Computed values

Mg2TiPd8 (C2/m) was studied in r²SCAN, where its mean Bader basin volume V<sub>Bader</sub> of Mg equals 5.5 Å^3, its mean Bader basin volume V<sub>Bader</sub> of Ti equals 9.6 Å^3 and its mean Bader basin volume V<sub>Bader</sub> of Pd equals 18.3 Å^3.
Within HSE06+D3, Sn<sub>6</sub>H<sub>16</sub>O<sub>4</sub>P<sub>2</sub> (P-1) (biaxially strained by +1.5% in the (100) plane) is found to have an atomic volume of 17 Å³ per atom.
the silver mercury tin sulfide Ag<sub>2</sub>HgSnS<sub>4</sub> (I-42m) was studied in HSE06 with spin–orbit coupling, where its Seebeck coefficient α at 600 K without doping equals -552 μV K⁻¹ and its Seebeck coefficient α at 900 K without doping equals -359 μV K⁻¹.
La2Zn4InAl3 (P-4m2) was studied in r²SCAN, where its principal EFG component V<sub>zz</sub> at the La site equals 5.59 ×10²¹ V/m², its La quadrupolar asymmetry parameter η<sub>Q</sub> equals 0.13, its absolute value of the nuclear quadrupole coupling constant of lanthanum equals 27.9 MHz, its highest zero-field quadrupole resonance frequency of the La nuclei equals 5.96 MHz, its principal EFG component V<sub>zz</sub> at the In site equals -9.14 ×10²¹ V/m² and its In quadrupolar asymmetry parameter η<sub>Q</sub> equals 0.00.
Within HSE06, TmOCl (R-3m) (remark: 4f levels left out) is found to have a calculated smallest direct gap of 6.46 eV.
the yttrium copper palladium oxide YCu<sub>3</sub>Pd<sub>4</sub>O<sub>12</sub> (Im-3) was studied in r2SCAN+U, where its 450 nm reflectance equals 41 %, its 550 nm reflectance equals 40 %, its 633 nm reflectance equals 37 % and its 650 nm reflectance equals 37 %.
Within r²SCAN, the iron zinc carbide Fe<sub>2</sub>ZnC (R3m) is found to have an electronic DOS at the Fermi energy of 0.31 per eV per atom.
the barium calcium selenide BaCaSe<sub>2</sub> (P6<sub>3</sub>/mmc) was studied in HSE06, where its calculated VBM–CBM gap equals 2.6 eV.